First-principles data

Hf2 Mg1 Sc2 [P3̄m1, No. 164] by DFT (r2SCAN) -> formation energy 0.01 eV per atom
Lu12Mo4Fe18CoAl [P-3m1] by DFT (r2SCAN) -> formation energy -0.06 eV per atom
O6 Sc1 W1 Y1 [P3̄1c, No. 163] by DFT (r2SCAN) -> formation energy -3.23 eV per atom
S5 Te2 [P3₁21, No. 152] by r²SCAN+rVV10 -> formation energy 0.05 eV per atom